Computed values

At the r²SCAN level, rhombohedral Au2Pt2Ca3 (R3, no. 146) shows a density ρ of 9.88 g/cm³, an E_coh per atom of 4.35 eV/atom and a N(EF) of 0.264 per eV per atom. According to r2SCAN+U+rVV10, Sr3Co2O5Cl2 (Immm) has a density ρ of 4.89 g/cm³ and an E_hull (compound itself excluded from the hull) of 9 meV per atom. According to r2SCAN+rVV10, monoclinic NiAsP (Cc, no. 9) has a density ρ of 5.71 g/cm³, an E_hull (compound itself excluded from the hull) of 94 meV per atom and an E_coh per atom of 4.12 eV/atom. At the r²SCAN level, tetragonal ZnMnBaP2 (P4/nmm, no. 129) shows a density ρ of 4.98 g/cm³, an E_hull (compound itself excluded from the hull) of 14 meV per atom and an E_coh per atom of 3.64 eV/atom. According to r²SCAN, monoclinic K3H5P4O14 (C2/c, no. 15) has a density ρ of 2.39 g/cm³, an E_hull (compound itself excluded from the hull) of -5 meV per atom and an E_coh per atom of 4.65 eV/atom. At the r²SCAN level, monoclinic ordered Hf0.5Zr0.5Ge (P2_1/m, no. 11) shows a density ρ of 9.33 g/cm³, an E_hull (compound itself excluded from the hull) of 1 meV per atom, an E_coh per atom of 5.75 eV/atom and a N(EF) of 0.16 per eV per atom. At the r2SCAN+rVV10 level, tetragonal Na4AsI (P4/mmm, no. 123) shows a density ρ of 2.67 g/cm³, an E_hull (compound itself excluded from the hull) of 36 meV per atom and an E_coh per atom of 2.33 eV/atom. According to r²SCAN, orthorhombic PdTaB (Cmcm, no. 63) has a density ρ of 13.35 g/cm³, an E_coh per atom of 6.75 eV/atom and a N(EF) of 0.345 per eV per atom. At the r2SCAN+rVV10 level, monoclinic LaCa3NaSb4 (P2_1, no. 4) (without spin polarization) shows a density ρ of 4.74 g/cm³ and an E_coh per atom of 3.71 eV/atom. According to r²SCAN, hexagonal ReTiSi4 (P6_222, no. 180) has a density ρ of 7.26 g/cm³, an E_hull (compound itself excluded from the hull) of 44 meV per atom, an E_coh per atom of 5.57 eV/atom and a N(EF) of 0.52 per eV per atom. According to r²SCAN, rhombohedral Sn4Rh4Ti3 (R-3m, no. 166) has a density ρ of 8.27 g/cm³, an E_coh per atom of 5.12 eV/atom and a N(EF) of 0.40 per eV per atom. In the lab, Nb3SiTe6 (phase not stated) shows a density of 6.991 g/cm³ (single crystal, orthorhombic, calculated from X-ray cell). According to r2SCAN+rVV10, Nb3SiTe6 (Pc) has a density ρ of 6.77 g/cm³, an E_hull (compound itself excluded from the hull) of 1 meV per atom, an E_coh per atom of 4.58 eV/atom and a N(EF) of 0.36 per eV per atom. At the r2SCAN+rVV10 level, orthorhombic VCd2BiO6 (Cmc2_1, no. 36) shows a density ρ of 6.97 g/cm³, an E_hull (compound itself excluded from the hull) of -4 meV per atom and an E_coh per atom of 4.57 eV/atom. According to r²SCAN, tetragonal CaLi2GeO4 (I-4, no. 82) has a density ρ of 3.22 g/cm³, an E_hull (compound itself excluded from the hull) of 108 meV per atom and an E_coh per atom of 4.90 eV/atom. At the r2SCAN+rVV10 level, hexagonal LaCl (P6_3/mmc, no. 194) shows a density ρ of 5.79 g/cm³ and an E_hull (compound itself excluded from the hull) of -41 meV per atom. Experimentally, TiO5S (phase not stated) has a density of 2.96 g/cm³. According to r²SCAN, orthorhombic TiO5S (Pnma, no. 62) has a density ρ of 3.12 g/cm³, an E_hull (compound itself excluded from the hull) of 22 meV per atom and an E_coh per atom of 5.32 eV/atom. At the r2SCAN+rVV10 level, trigonal ordered Mg0.5Hg0.5Br (P-3m1, no. 164) shows a density ρ of 5.51 g/cm³, an E_hull (compound itself excluded from the hull) of 74 meV per atom and an E_coh per atom of 2.59 eV/atom. According to vdW-DF-cx, rhombohedral HgBaI (R-3m, no. 166) has a density ρ of 6.74 g/cm³, an E_hull (compound itself excluded from the hull) of 121 meV per atom and a N(EF) of 0.19 per eV per atom. Experimentally, Mo5Si3 (P63/mcm) has a density of 8.17 g/cm³ (hexagonal, stabilized by carbon). According to r²SCAN, hexagonal Mo5Si3 (P6_3/mcm, no. 193) has a density ρ of 8.13 g/cm³, an E_hull (compound itself excluded from the hull) of 101 meV per atom, an E_coh per atom of 5.57 eV/atom and a N(EF) of 0.84 per eV per atom. At the r2SCAN+rVV10 level, monoclinic BiCa2I (C2/m, no. 12) shows a density ρ of 5.01 g/cm³, an E_hull (compound itself excluded from the hull) of 11 meV per atom and an E_coh per atom of 3.48 eV/atom. At the r²SCAN level, orthorhombic Ni5Pr4Ba (Cmcm, no. 63) shows a density ρ of 6.77 g/cm³, an E_hull (compound itself excluded from the hull) of 49 meV per atom and a N(EF) of 0.85 per eV per atom. At the r2SCAN+rVV10 level, tetragonal VCu2LiSe4 (P-42m, no. 111) shows a density ρ of 4.52 g/cm³, an E_hull (compound itself excluded from the hull) of 20 meV per atom and an E_coh per atom of 3.92 eV/atom. According to r2SCAN+U, trigonal NiKIO6 (P312, no. 149) has a density ρ of 4.13 g/cm³ and an E_hull (compound itself excluded from the hull) of 10 meV per atom. According to r2SCAN+rVV10, tetragonal Fe2BiNaO5 (P4/mmm, no. 123) has a density ρ of 6.26 g/cm³ and an E_coh per atom of 4.70 eV/atom. According to r²SCAN, trigonal BiYBr6 (P312, no. 149) has a density ρ of 4.27 g/cm³, an E_hull (compound itself excluded from the hull) of 1 meV per atom and an E_coh per atom of 3.30 eV/atom. According to r²SCAN, hexagonal Sn3ZnYb3Li2 (P-6m2, no. 187) has a density ρ of 7.56 g/cm³, an E_coh per atom of 2.89 eV/atom and a N(EF) of 0.637 per eV per atom. According to HSE06, rhombohedral AlHo3Ba6O12 (R-3, no. 148) has a density ρ of 6.97 g/cm³ and an E_hull (compound itself excluded from the hull) of 44 meV per atom. At the rev-vdW-DF2 level, tetragonal AgCsCl2 (P4/nmm, no. 129) shows a density ρ of 4.20 g/cm³ and an E_hull (compound itself excluded from the hull) of -5 meV per atom. At the r2SCAN+rVV10 level, tetragonal PbSr3Se4 (I4/mmm, no. 139) shows a density ρ of 5.43 g/cm³, an E_hull (compound itself excluded from the hull) of 2 meV per atom and an E_coh per atom of 4.43 eV/atom. At the PBE level, orthorhombic AlWB (Cmcm, no. 63) shows a density ρ of 10.47 g/cm³, an E_hull (compound itself excluded from the hull) of -20 meV per atom, an E_coh per atom of 6.33 eV/atom and a N(EF) of 0.20 per eV per atom. At the r2SCAN+rVV10 level, orthorhombic Sn2Pb2AuRb3 (Pmmn, no. 59) shows a density ρ of 5.88 g/cm³ and an E_coh per atom of 2.78 eV/atom. According to r²SCAN, Sr2InRuO6 (P21/c) has a density ρ of 6.21 g/cm³, an E_hull (compound itself excluded from the hull) of -19 meV per atom and an E_coh per atom of 5.15 eV/atom.